| Crystal | Symmetry | Method | Result |
|---|---|---|---|
| Cu2AuSi | Pnma | r2SCAN meta-GGA | plasma energy ħω_p 4.78 eV; Fermi-surface rms average of v_F 5.99 ×10⁵ m/s; product of resistivity and mean free path 14.0 ×10⁻¹⁶ Ω m²; lowest free-carrier plasma energy 4.16 eV; maximum plasma energy ħω_p 5.41 eV; electrical resistivity times electron mean free path (ρ·λ) for transport along the best axis 12.1 ×10⁻¹⁶ Ω m² |
| Ba8As5Se | I-4 | r²SCAN+rVV10 | plasma energy ħω_p 1.21 eV; Fermi-surface rms average of v_F 1.46 ×10⁵ m/s; product of resistivity and mean free path 57.3 ×10⁻¹⁶ Ω m²; lowest free-carrier plasma energy 1.18 eV; maximum plasma energy ħω_p 1.27 eV; electrical resistivity times electron mean free path (ρ·λ) for transport along the best axis 49.9 ×10⁻¹⁶ Ω m² |
| Cu3MgCr4O12 | Im-3 | r²SCAN+U | plasma energy ħω_p 1.26 eV; Fermi-surface rms average of v_F 0.99 ×10⁵ m/s; product of resistivity and mean free path 32.9 ×10⁻¹⁶ Ω m² |
| BaYPd2P2 | P-3m1 | r2SCAN meta-GGA | plasma energy ħω_p 3.73 eV; Fermi-surface rms average of v_F 7.25 ×10⁵ m/s; product of resistivity and mean free path 26.2 ×10⁻¹⁶ Ω m²; lowest free-carrier plasma energy 0.54 eV; maximum plasma energy ħω_p 4.55 eV; electrical resistivity times electron mean free path (ρ·λ) for transport along the best axis 17.6 ×10⁻¹⁶ Ω m² |